Simulation summary

orthorhombic NiSe5 (Cmmm)
functional: r2SCAN+rVV10
energy above hull (E_hull): 111 meV per atom
cohesion energy: 3.13 eV/atom
density of states at the Fermi level: 0.20 per eV per atom
bare electronic specific heat coefficient γ: 2.82 mJ/(mol K²)
density: 5.89 g cm⁻³

Pb-substituted Cu5Sn4 (6 of 12 Sn sites)
functional: r2SCAN
remark: it fails the test of stability
volume change vs. the unreacted elements: -5.11 %
formation energy relative to the pure elements: 0.0507 eV/atom
energy relative to competing phases: 0.074 eV/atom

triclinic B13As3 (P1)
functional: r2SCAN+rVV10, harmonic, at constant volume
harmonic heat capacity CV at 298 K (r2SCAN): 208 J/(mol K)

HfCo2Ga (Fm-3m)
functional: PBEsol+DMFT
Sommerfeld parameter γ: 25.568 mJ/(mol K²)

orthorhombic Cu5Ge (Cmmm)
functional: r2SCAN
S_vib at 50 K: 17.4 J/(mol K)
S_vib at 100 K: 67.2 J/(mol K)
S_vib at 200 K: 150.0 J/(mol K)
S_vib at 298 K: 205.8 J/(mol K)
S_vib at 600 K: 307.8 J/(mol K)
S_vib at 1000 K: 383.4 J/(mol K)

Ca2Rh3As (R-3m)
functional: PBEsol+DMFT
Sommerfeld parameter γ: 8.316 mJ/(mol K²)

monoclinic Sr3Ir2As4 (C2/m)
functional: r2SCAN
energy above hull (E_hull): 85 meV per atom
cohesion energy: 4.35 eV/atom
density of states at the Fermi level: 0.38 per eV per atom
bare electronic specific heat coefficient γ: 8.19 mJ/(mol K²)
density: 7.36 g cm⁻³
formation energy with SOC: -0.885 eV/atom

orthorhombic Ba2Pd6BiP (Pmmn)
functional: r2SCAN
energy above hull (E_hull): 32 meV per atom
cohesion energy: 4.11 eV/atom
density of states at the Fermi level: 0.45 per eV per atom
bare electronic specific heat coefficient γ: 10.7 mJ/(mol K²)
density: 8.48 g cm⁻³
formation energy with SOC: -0.664 eV/atom

hexagonal Gd3MnAlS7 (P63)
functional: r2SCAN
isochoric heat capacity CV at T = 50 K: 73 J/(mol K)
isochoric heat capacity CV at T = 100 K: 163 J/(mol K)
isochoric heat capacity CV at T = 200 K: 245 J/(mol K)
isochoric heat capacity CV at T = 298 K: 271 J/(mol K)
isochoric heat capacity CV at T = 600 K: 292 J/(mol K)
isochoric heat capacity CV at T = 1000 K: 296 J/(mol K)

cubic Sr3CaP3 (P213)
functional: r2SCAN+rVV10
energy above hull (E_hull): 88 meV per atom
cohesion energy: 3.90 eV/atom
density of states at the Fermi level: 0.90 per eV per atom
bare electronic specific heat coefficient γ: 14.91 mJ/(mol K²)
density: 3.49 g cm⁻³

monoclinic yttrium disulfide (YS2) (C2/m)
functional: r2SCAN
S_vib at 50 K: 6.3 J/(mol K)
S_vib at 100 K: 24.0 J/(mol K)
S_vib at 200 K: 59.4 J/(mol K)
S_vib at 298 K: 85.2 J/(mol K)
S_vib at 600 K: 134.7 J/(mol K)
S_vib at 1000 K: 172.2 J/(mol K)

monoclinic Ca4FeO5 (C2/m)
functional: r2SCAN+U
S_vib at 50 K: 7 J/(mol K)
S_vib at 100 K: 40 J/(mol K)
S_vib at 200 K: 131 J/(mol K)
S_vib at 298 K: 208 J/(mol K)
S_vib at 600 K: 366 J/(mol K)
S_vib at 1000 K: 490 J/(mol K)